DFT (r2SCAN) run on CdSnSe (cadmium tin selenide) (R3m, rhombohedral) finished: unit-cell volume (hexagonal axes, Z = 3) = 305.4 Å³
DFT (r2SCAN) run on K2WCl4I2 (I4/mmm) finished: conventional cell volume (Z = 2) = 565.2 Å³
DFT-PBEsol run on Mo-Nb-W compound Mo8NbW (P-1, triclinic) finished: volume of the unit cell (Z = 1) = 155.5 Å³
hybrid DFT (HSE06) run on Ce2InO2 (cerium indium oxide) (I4/mmm, tetragonal) finished: conventional cell volume = 229.1 Å³, number of atoms in the cell = 10
DFT-PBEsol run on Ni-Cu-Ga compound Ni2CuGa (I4/mmm, tetragonal) finished: unit cell volume (Z = 2) = 89.87 Å³, volume per atom = 11.23 Å³
DFT (r2SCAN) run on SnGeSi2O8 (Immm) finished: conventional cell volume = 221.6 Å³, number of atoms in the cell = 24, volume per atom = 9.234 Å³
SCAN run on tetragonal CsAuCl3 perovskite (I4/mmm) finished: conventional cell volume = 606.0 Å³, number of formula units Z = 4, volume per atom = 30.30 Å³
DFT (r2SCAN) run on NaZrAsO5 (C2/c, monoclinic) finished: conventional cell volume = 434.7 Å³, number of formula units Z = 4, volume per atom = 13.58 Å³